Simulation summary

At the PBEsol level, IrPd7 (Fm-3m) shows a unit cell volume of 461.8 Å³ and a number of formula units Z of 4.
At the HISS level, Nb2Fe3Mo (R-3m) shows a unit cell volume (hexagonal axes) of 240.9 Å³ and a number of formula units Z of 3.
According to rVV10, C4Cl3CoO4Si (R3) has a unit cell volume (hexagonal axes, 39 atoms) of 730.1 Å³.
At the vdW-DF-C09 level, SbInPAs (R3m) (remark: doubtful: the cells may differ in a second way, such as a distortion that only some of them made, so their differences needn't come from the stated change) shows a unit cell volume (hexagonal axes, Z = 3) of 358.2 Å³.
According to r²SCAN, CaLa2Ag2 (P4/mbm) has a unit cell volume of 303.2 Å³ and a number of atoms in the cell of 10.
According to OFR2, ZnAlSbTe (R3m) has a unit cell volume (hexagonal axes, Z = 3) of 341.2 Å³.
According to HSEsol, Li3Au5S4 (R-3m) has a unit cell volume (hexagonal axes) of 1392 Å³, a number of atoms in the cell of 72 and a volume per atom of 19.34 Å³.
According to HSE12, RuNi6Cu (P4/mmm) (remark: doubtful: it relaxed to a cell whose proportions differ from the given one's by over 8%) has a unit cell volume of 96.88 Å³ and a number of atoms in the cell of 8.
At the OFR2 level, Al2Se2Te (I41md) shows a unit cell volume of 561.3 Å³ and a number of atoms in the cell of 20.
According to r2SCAN+D4, C7H5N3S2 (P1) has a unit cell volume (Z = 1) of 225.9 Å³.
According to r2SCAN+U, dititanium trioxide (Ti2O3) (Fddd) has a unit cell volume of 884.8 Å³ and a number of formula units Z of 16.
According to r²SCAN, LaZnSi (I-4m2) has a unit cell volume of 268.6 Å³ and a number of formula units Z of 4.